Computed values

r2SCAN + spin-orbit coupling gives holes in NaMgH3 (#62) a peak relaxation-time-normalized power factor at 300 K with S at least 100 μV K⁻¹ in absolute value of 5.7 ×10¹⁰ W/(m K² s).